Computed values

HSE06 + SOC gives n-type conduction in Bi(SO3)F in P2_1/m a thermopower S with 1e+18 carriers/cm³ at 900 K of -727 uV/K, a thermopower S with 1e+19 carriers/cm³ at 900 K of -529 uV/K, a thermopower S with 1e+20 carriers/cm³ at 900 K of -333 uV/K and a thermopower S with 1e+21 carriers/cm³ at 900 K of -153 uV/K.
r²SCAN with HSE06 band edges predicts that Cr replacing Sc in zircon-type scandium vanadate in I4_1/amd has a trap level Et − Ev (3+/2+) of 0.30 eV, a trap depth Ec − Et (3+/2+) of 3.87 eV, a trap level Et − Ev (2+/1+) of 0.91 eV, a trap depth Ec − Et (2+/1+) of 3.26 eV, a trap level Et − Ev (1+/0) of 1.31 eV and a trap depth Ec − Et (1+/0) of 2.86 eV.